According to PBEsol, with HSE06's band energies, AlAgTe2 in I-42d has a hole momentum relaxation time of 58 fs, a hole mobility parallel to the c axis of a uniaxial crystal of 260 cm² V⁻¹ s⁻¹, a hole mobility along the highest-mobility axis (full matrix elements) of 260 cm² V⁻¹ s⁻¹, an absolute value of the Seebeck coefficient S at p = 10¹⁸ cm⁻³ (p-type, same model) of 380 uV/K, a hole DOS effective mass from the HSE06 band structure of 0.55 m0 and an electron mobility perpendicular to the c axis in a tetragonal, trigonal or hexagonal crystal of 1200 cm² V⁻¹ s⁻¹.